rhombohedral barium cadmium bromide (BaCd₃Br₈) in #166 by r²SCAN+rVV10 => energy separation between the two highest valence bands 0.00 eV
orthorhombic scandium indium bismuth oxide (ScIn₃Bi₂O₄) in #38 by SevenNet-0 (machine-learned potential) (remark: doubtful: the cell and its end members may not have kept one structure) => mixing enthalpy with respect to I4/mmm Sc₂BiO₂ and I4/mmm In₂BiO₂ -35.25 meV atom⁻¹
monoclinic AgClTe in #12 by r²SCAN+rVV10 => reflectivity for light of wavelength 450 nm 19 %, reflectivity for light of wavelength 550 nm 27 %, reflectivity for light of wavelength 633 nm 23 %, reflectivity for light of wavelength 650 nm 22 %
tetragonal cesium barium neptunium oxide (CsBaNpO₄) in #107 by r²SCAN+U => Np–O nearest-neighbor distance 2.00 angstrom, Ba–O nearest-neighbor distance 2.81 angstrom, Cs–O nearest-neighbor distance 2.81 angstrom
VNi₃/c-BN(110) interface by r2SCAN meta-GGA => interface energy per unit area 3.86 J m⁻²
hexagonal neodymium rhodium silicide (Nd₂RhSi₃) in #191 by r2SCAN meta-GGA => Nd 5d PDOS at EF (states/eV/Nd atom) 0.50, Rh 4d PDOS at EF (states/eV/Rh atom) 0.38, Si 3p PDOS at EF (states/eV/Si atom) 0.24
cubic strontium scandium niobium oxide (Sr₂ScNbO₆) in #225 by N12 => minimum optical phonon frequency ω_min at the Γ point (imaginary modes negative) -144.3 cm-1
tetragonal cobalt aluminum silicide (Co₃Al₂Si) in #123, Sn on the Al site, on 1 of 8 sublattice sites by GGA-PBEsol => substitutional energy 1.85 eV
Li2AgF3 in Immm by r2SCAN meta-GGA (remark: without LO-TO splitting) => highest Γ-point phonon frequency 445 cm-1
H2PbAlO2F3 in P-1 by r2SCAN meta-GGA => calculated minimum vertical band gap 5.277 eV
hexagonal sodium strontium phosphide (NaSrP) in #189, p-type carriers by r²SCAN+SOC => maximum PF/τ at 300 K with a Seebeck coefficient of at least 100 μV/K in magnitude 4.1 ×10¹⁰ W/(m K² s)
tetragonal La-Mg-Au-Ga compound LaMg₂AuGa in #107 by r2SCAN meta-GGA => imaginary part of the interband dielectric function at 3 eV 8.3, imaginary part of the interband dielectric function at 5 eV 7.8
rhombohedral In₂MgO₆Si in #148 by DFT-LDA => average high-frequency dielectric constant 4.339, n_avg (long-wavelength limit, mean over directions) 2.083, double refraction (ne − no) -0.060
beta-Sn3N4 in P63/m by GGA-PBEsol => G_VRH 31.46 GPa, modulus of elasticity (Hill average) 86.49 GPa, single-crystal elastic constant C11 143.1 GPa, single-crystal elastic constant C12 108.7 GPa, single-crystal elastic constant C13 71.50 GPa, single-crystal elastic constant C33 257.3 GPa [lab value: Sn3N4 (γ, spinel, Fd-3m): shear modulus = 64 GPa (nanoindentation)]
tetragonal Ba₂CuIO₆ in #139 by r2SCAN meta-GGA => L* value 51, a* (CIELAB colour) -4, colour coordinate b* 25, chroma C* 25
tetragonal La-Co-Ru-Ga compound LaCoRuGa₂ in #119 by r2SCAN meta-GGA => product of resistivity and electron mean free path along the least favourable axis 44.5 ×10⁻¹⁶ Ω m², current spin polarisation P 19 %
orthorhombic Zr-Fe-Al compound Zr₂Fe₂Al in #71 by r2SCAN meta-GGA => maximum local spin magnetic moment μ_spin within a sphere 1.97 μ_B
tetragonal barium lead chloride (BaPbCl₄) in #123, (101) facet, film thickness 12.2 Å by rSCAN => surface electron affinity (EA) 3.64 eV
hexagonal yttrium silver silicide (YAgSi) in #189 by anisotropic Eliashberg theory in PBEsol => critical temperature within the anisotropic Migdal–Eliashberg formalism 0.0 K
triclinic mercury gallium chloride (HgGaCl₄) in #2, at 2 gigapascals by GW (G₀W₀@r²SCAN) => calculated minimum vertical band gap 5.043 eV
monoclinic Au₂GeMg₂Si₃Sr₂ in #5 by r2SCAN meta-GGA => minimum optical phonon frequency ω_min at the Γ point (imaginary modes negative) 58.29 cm-1
BaMn2F6 in P-31m by GGA-PBEsol => polycrystalline longitudinal elastic wave velocity vl 4.530 km/s, polycrystalline transverse sound velocity 2.105 km/s, elastic Debye temperature θD 278.2 K
monoclinic Mo-Rh-Ir compound Mo₄Rh₂Ir₃ in #12 by r2SCAN meta-GGA => product of resistivity and electron mean free path along the least favourable axis 12.4 ×10⁻¹⁶ Ω m²
triclinic Br₂CsMn₂Sb in #2 by r²SCAN+rVV10 => ΔHf -0.99 eV/atom
Ta4ZrFe5 in P4/mmm, at 6 GPa by r2SCAN meta-GGA => density of states N(E) averaged over approximately EF ± 0.2 eV 0.598 states/eV per atom, spin polarization near EF 57.82 %, G_VRH 86.96 GPa, modulus of elasticity (Hill average) 230.2 GPa, single-crystal elastic constant C11 353.4 GPa, single-crystal elastic constant C12 152.2 GPa
orthorhombic copper niobium sulfide (CuNbS₃) in #63 by r2SCAN meta-GGA => volume-normalised absorption cross-section of a small spherical particle in water over 400–700 nm 8.7 μm²/μm³, volume-normalised absorption cross-section of a small spherical particle in water over 700–1350 nm 2.4 μm²/μm³
Ca3STe2 in P63/mmc, neutral Te-on-S antisite, 36-atom cell, from the pure elements by GGA-PBEsol => defect formation enthalpy ΔHf 0.80 eV
trigonal O₆PtTeZn in #163, T/K = 300 by r2SCAN meta-GGA => median phonon MFP for thermal transport 45 nm, median group velocity vg of the heat carriers 2.9 km/s, τ_median of heat-conducting phonons 15 ps
triclinic cerium hafnium oxide (CeHf₃O₈) in #2 by r2SCAN meta-GGA => Ce root mean square displacement (1D RMSD) at 0 K 0.030 angstrom, Hf root mean square displacement (1D RMSD) at 0 K 0.028 angstrom, O root mean square displacement (1D RMSD) at 0 K 0.055 angstrom
monoclinic manganese germanide (Mn₆Ge) in #11 by r2SCAN meta-GGA => V/N 14.6 A^3/atom
tetragonal CuGeSeSi₂TaZr in #129 by r2SCAN meta-GGA => V/N 16.3 A^3/atom
rhombohedral potassium thulium selenide (KTmSe₂) in #166 by r²SCAN+rVV10 => mean Bader effective charge QB of K 0.79 e, mean Bader effective charge QB of Tm 1.92 e, mean Bader effective charge QB of Se -1.36 e